Within HSE06, the (10-1) surface plane of triclinic CuSnF6 (space group P-1) (terminated by half a layer of F over 2 F and CuSn, from the bulk band edges) is found to have a surface ionization potential (IP) of 10.04 eV. Within HSE06, the (001) surface plane of triclinic NaLiCO3 (space group P1) (terminated by Li over 2 Li, from the bulk band edges) is found to have a surface ionization potential (IP) of 6.89 eV. Within HSE06, the (01-11) surface plane of trigonal Ag2InGaO4 (space group P-3m1) (terminated by half a layer of Ga over O, from the bulk band edges) is found to have a surface ionization potential (IP) of 5.75 eV. The (110) surface of NdNbO4 (space group C2/c) (ending in NdO over O, from the bulk band edges) was studied in HSE06 (remark: 4f levels left out), where its surface ionization potential (IP) equals 6.01 eV. The (001) surface plane of triclinic BaS2O7 (space group P-1) (terminated by half a layer of Ba over 3 O, from the bulk band edges) was studied in HSE06, where its surface ionization potential (IP) equals 7.47 eV. Within r2SCAN+U, the (111) surface plane of β-Ni2As2O7 (terminated by O over O and Ni, from the bulk band edges) is found to have a surface ionization potential (IP) of 7.96 eV. Within r2SCAN+U, the (011) surface plane of triclinic SrCo(CO3)2 (space group P-1) (terminated by O over O and C, from the bulk band edges) is found to have a surface ionization potential (IP) of 5.88 eV. The (0001) surface plane of rhombohedral HgTiO3 (space group R-3) was studied in r2SCAN, where its surface ionization potential (IP) equals 6.23 eV. The (011) surface plane of monoclinic SrMn(SeO3)2 (space group P21/c) (terminated by O over Mn, from the bulk band edges) was studied in r2SCAN+U, where its surface ionization potential (IP) equals 5.76 eV. Within HSE06, the (010) surface plane of monoclinic SnGe2SeTe2 (space group Cm) (4.2 Å thick layer) is found to have a surface ionization potential (IP) of 4.79 eV. Within r2SCAN+rVV10, the (11-20) surface plane of trigonal Cd5TeSe4 (space group P3m1) (terminated by Cd5TeSe4 over Cd5TeSe4, from the bulk band edges) is found to have a surface ionization potential (IP) of 5.31 eV. Within HSE06, the (11-20) surface plane of hexagonal La2LuScO6 (space group P-6m2) (5.6 Å thick layer) is found to have a surface ionization potential (IP) of 5.14 eV. The (101) surface plane of tetragonal La2Mo3S12 (space group P-421m) was studied in r2SCAN, where its surface ionization potential (IP) equals 6.09 eV. The (010) surface plane of orthorhombic ScTaO4 (space group Pnc2) (terminated by O over O and ScTa, from the bulk band edges) was studied in r2SCAN, where its surface ionization potential (IP) equals 8.15 eV. A two-dimensional (2D) nanosheet of rhombohedral InGaSSe2 (space group R3m) (layer count 3) was studied in HSE06+D3(BJ) (remark: doubtful: the run may have ended in a false, metastable or unconverged electronic or spin state), where its surface ionization potential (IP) equals 4.24 eV. The (100) surface plane of tetragonal MgNiO2 (space group I41/amd) (terminated by MgNiO2 over MgNiO2, from the bulk band edges) was studied in HSE06, where its surface ionization potential (IP) equals 5.75 eV. The (010) surface plane of orthorhombic CdZn4Se4S (space group Imm2) (terminated by Zn over Se, Se, Zn and CdS, from the bulk band edges) was studied in HSE06, where its surface ionization potential (IP) equals 6.34 eV. Within HSE06, the (01-12) surface of K2SrNb6Cl18 (space group R-3) (ending in Cl over K, 2 Cl and Nb, from the bulk band edges) is found to have a surface ionization potential (IP) of 5.14 eV. Within HISS, the (10-11) surface plane of rhombohedral BaCaBiBr (space group R-3m) (9.0 Å thick layer) is found to have a surface ionization potential (IP) of 4.11 eV. The (01-11) surface of Mg3Ta6O11 (space group P-3m1) (ending in half a plane of Mg over Ta, from the bulk band edges) was studied in r2SCAN, where its surface ionization potential (IP) equals 2.59 eV. Within HSE06, the (11-20) surface plane of hexagonal Y2AgAuS4 (space group P-6m2) (terminated by Y2AgAuS4 over Y2AgAuS4, from the bulk band edges) is found to have a surface ionization potential (IP) of 5.91 eV. The (001) surface plane of monoclinic C8H6Br2Cl2CuN4 (space group P21/c) (terminated by H (out of NH) over C, N (out of NH), H, C, C, Cl, NBr, C, CuH2, C, NBr, Cl, C, C, H, NH, C, C, NH and H, from the bulk band edges) was studied in HSE06, where its surface ionization potential (IP) equals 6.09 eV. The (001) surface plane of tetragonal Zn4BeS5 (space group I-4m2) (terminated by half a layer of Be over S, from the bulk band edges) was studied in HSE06, where its surface ionization potential (IP) equals 6.56 eV. The (010) surface plane of monoclinic Pb4Zr3TiO12 (space group Pm) (terminated by half a layer of O over PbTiO, from the bulk band edges) was studied in r2SCAN, where its surface ionization potential (IP) equals 6.47 eV.